DFT results

According to r2SCAN+U+rVV10, Cl5 Hg1 K1 Mn1 in C2/c has an average on-site plus induced spin moment μs per Mn of 5 Bohr magnetons.

At the r2SCAN+U level, Mg1 Ni1 O8 W2 in P1 (remark: Some of its fitted couplings may be false, so none of these values can be relied on) shows an average on-site plus induced spin moment μs per Ni of 2 Bohr magnetons.

According to r2SCAN meta-GGA, O9 Sc1 Sr3 V2 in P3̄m1 has an average on-site plus induced spin moment μs per V of 0.50 Bohr magnetons.

According to r2SCAN meta-GGA, Rb2LaGdO4 in P-3m1 has an average on-site plus induced spin moment μs per Gd of 7 Bohr magnetons.

At the r2SCAN+U level, Cr1 Cu1 O8 W2 in C2/c shows an average on-site plus induced spin moment μs per Cr of 3 Bohr magnetons.

According to r2SCAN meta-GGA, Ir1 Ti2 V1 in P4₂/mmc has an average on-site plus induced spin moment μs per Ti of 0.35 Bohr magnetons.

At the r2SCAN+U level, Ca2 O11 P3 V1 in P2₁/c shows an average on-site plus induced spin moment μs per V of 2 Bohr magnetons.

At the r2SCAN+rVV10 level, At6 Fr2 Ta1 in I4/mmm shows an average on-site plus induced spin moment μs per Ta of 1 Bohr magnetons.

According to r2SCAN+U, Li1 Mn2 O10 P3 in P2₁/m has an average on-site plus induced spin moment μs per Mn of 5 Bohr magnetons.

According to r2SCAN meta-GGA, S2 Ta1 in P6₃/mmc has an average on-site plus induced spin moment μs per Ta of 0.68 Bohr magnetons.

At the r2SCAN+rVV10 level, Tl2NbBr6 in P21/c shows an average on-site plus induced spin moment μs per Nb of 1 Bohr magnetons.

According to r2SCAN+U, Co3 F8 Ni1 in P1 has an average on-site plus induced spin moment μs per Ni of 2 Bohr magnetons.

According to r2SCAN meta-GGA, Fe2 O6 Rh1 in P4₂/mnm has an average on-site plus induced spin moment μs per Fe of 3.49 Bohr magnetons.

At the r2SCAN+U level, Ba1 Cu1 O7 V2 in Pnma shows an average on-site plus induced spin moment μs per Cu of 1 Bohr magnetons.

According to r2SCAN meta-GGA, Ag2 Fe1 O4 in Fddd has an average on-site plus induced spin moment μs per Fe of 3.81 Bohr magnetons.